DFT results

1. ordered Cd₀.₅Zn₀.₅Te₀.₇₅Se₀.₂₅ (space group C2, #5): r2SCAN+rVV10 vibrational entropy (50 K) 16.2 J/(mol K), vibrational entropy (100 K) 37.4 J/(mol K), vibrational entropy (200 K) 67.0 J/(mol K), vibrational entropy (298 K) 86.0 J/(mol K), vibrational entropy (600 K) 120.2 J/(mol K), vibrational entropy (1000 K) 145.6 J/(mol K)
2. SrGeOS2 (space group P212121): r²SCAN vibrational entropy (50 K) 18.0 J/(mol K), vibrational entropy (100 K) 51.0 J/(mol K), vibrational entropy (200 K) 105.5 J/(mol K), vibrational entropy (298 K) 145.5 J/(mol K), vibrational entropy (600 K) 225.0 J/(mol K), vibrational entropy (1000 K) 286.5 J/(mol K)
3. AgCuAl2O4 (space group P-6m2): r²SCAN vibrational entropy (50 K) 8.8 J/(mol K), vibrational entropy (100 K) 32.0 J/(mol K), vibrational entropy (200 K) 84.8 J/(mol K), vibrational entropy (298 K) 135.2 J/(mol K), vibrational entropy (600 K) 250.4 J/(mol K), vibrational entropy (1000 K) 346.4 J/(mol K)
4. K₄ZnP₂ (space group R-3m, #166): r2SCAN+rVV10 vibrational entropy (50 K) 44.1 J/(mol K), vibrational entropy (100 K) 116.9 J/(mol K), vibrational entropy (200 K) 217.7 J/(mol K), vibrational entropy (298 K) 282.8 J/(mol K), vibrational entropy (600 K) 401.8 J/(mol K), vibrational entropy (1000 K) 490.0 J/(mol K)
5. SrRhRuO₆ (space group P312, #149): r²SCAN vibrational entropy (50 K) 15.3 J/(mol K), vibrational entropy (100 K) 49.5 J/(mol K), vibrational entropy (200 K) 119.7 J/(mol K), vibrational entropy (298 K) 181.8 J/(mol K), vibrational entropy (600 K) 315.9 J/(mol K), vibrational entropy (1000 K) 425.7 J/(mol K)
6. Ti₅B₆ (space group Cmmm, #65): r²SCAN vibrational entropy (50 K) 1 J/(mol K), vibrational entropy (100 K) 14 J/(mol K), vibrational entropy (200 K) 72 J/(mol K), vibrational entropy (298 K) 134 J/(mol K), vibrational entropy (600 K) 287 J/(mol K), vibrational entropy (1000 K) 418 J/(mol K)
7. CsRb₂TlCl₄ (space group P2/m, #10): r2SCAN+rVV10 vibrational entropy (50 K) 95.2 J/(mol K), vibrational entropy (100 K) 199.2 J/(mol K), vibrational entropy (200 K) 326.4 J/(mol K), vibrational entropy (298 K) 404.0 J/(mol K), vibrational entropy (600 K) 542.4 J/(mol K), vibrational entropy (1000 K) 644.0 J/(mol K)
8. Rb₃MnCl₅ (space group I4/mcm, #140): r2SCAN+U+rVV10 vibrational entropy (50 K) 81.0 J/(mol K), vibrational entropy (100 K) 184.5 J/(mol K), vibrational entropy (200 K) 318.6 J/(mol K), vibrational entropy (298 K) 403.2 J/(mol K), vibrational entropy (600 K) 557.1 J/(mol K), vibrational entropy (1000 K) 671.4 J/(mol K)
9. Ba₂CaCuGa₂F₁₄ (space group C2/c, #15): r²SCAN vibrational entropy (50 K) 46 J/(mol K), vibrational entropy (100 K) 150 J/(mol K), vibrational entropy (200 K) 354 J/(mol K), vibrational entropy (298 K) 514 J/(mol K), vibrational entropy (600 K) 832 J/(mol K), vibrational entropy (1000 K) 1082 J/(mol K)
10. AlIrBr₆ (space group C2, #5): r2SCAN+rVV10 vibrational entropy (50 K) 40.8 J/(mol K), vibrational entropy (100 K) 110.4 J/(mol K), vibrational entropy (200 K) 219.2 J/(mol K), vibrational entropy (298 K) 292.0 J/(mol K), vibrational entropy (600 K) 427.2 J/(mol K), vibrational entropy (1000 K) 528.0 J/(mol K)
11. MgMnP₄O₁₂ (space group C2/c, #15): r2SCAN+U vibrational entropy (50 K) 18 J/(mol K), vibrational entropy (100 K) 67 J/(mol K), vibrational entropy (200 K) 180 J/(mol K), vibrational entropy (298 K) 279 J/(mol K), vibrational entropy (600 K) 515 J/(mol K), vibrational entropy (1000 K) 720 J/(mol K)
12. BaGa₂GeSe₆ (space group P1, #1): r2SCAN+rVV10 vibrational entropy (50 K) 67 J/(mol K), vibrational entropy (100 K) 161 J/(mol K), vibrational entropy (200 K) 299 J/(mol K), vibrational entropy (298 K) 391 J/(mol K), vibrational entropy (600 K) 560 J/(mol K), vibrational entropy (1000 K) 687 J/(mol K)